Calculated properties

When TmAgTe2 (P-421m) (carriers: holes) is calculated with PBEsol, with HSE06's band energies, the hole mobility along the highest-mobility axis (full matrix elements) is 110 cm2/V·s, the hole mobility perpendicular to the c axis in a tetragonal, trigonal or hexagonal crystal is 110 cm2/V·s, the hole mobility parallel to the c axis of a uniaxial crystal is 110 cm2/V·s, the p-type weighted mobility μ_p(m_d*/m_0)^(3/2) is 27 cm2/V·s, the hole momentum relaxation time is 26 fs and the magnitude of the thermoelectric power α for hole doping of 10¹⁸ cm⁻³ within that model is 370 μV K⁻¹. When AgAlSi2As4 (I-4) (carriers: holes) is calculated with PBEsol, with HSE06's band energies, the hole mobility along the highest-mobility axis (full matrix elements) is 240 cm2/V·s, the hole mobility perpendicular to the c axis in a tetragonal, trigonal or hexagonal crystal is 200 cm2/V·s, the hole mobility parallel to the c axis of a uniaxial crystal is 240 cm2/V·s, the p-type weighted mobility μ_p(m_d*/m_0)^(3/2) is 160 cm2/V·s, the hole momentum relaxation time is 74 fs and the magnitude of the thermoelectric power α for hole doping of 10¹⁸ cm⁻³ within that model is 440 μV K⁻¹.